Simulation summary

| formula | symmetry | theory | result |
|---|---|---|---|
| CaLaNS | R3m | r²SCAN | unit cell volume (hexagonal axes) 249.1 Å³; number of formula units Z 3 |
| Ti2W3S4Se6 | P3m1 | rVV10 | unit cell volume (Z = 1) 308.4 Å³ |
| Ni5IrGe3 | Amm2 | HSE06 | unit cell volume (Z = 2) 216.9 Å³ |
| SrLi | Pm-3m | PBE+D3(BJ) | unit cell volume 72.01 Å³; number of formula units Z 1 |
| rock-salt magnesium selenide | Fm3̄m | LDA | unit cell volume 156.9 Å³; number of formula units Z 4 |
| AsGaPt₅ | P4/mmm | r²SCAN | unit cell volume (7 atoms) 110.2 Å³ |
| BiCs₂F₅O | I4mm | HSE06 | unit cell volume (Z = 2) 432.0 Å³; volume per atom 24.00 Å³ |
| SiSe₂ (silicon(IV) selenide) | P3̄m1 | LDA | unit cell volume (Z = 1) 61.64 Å³; volume per atom 20.55 Å³ |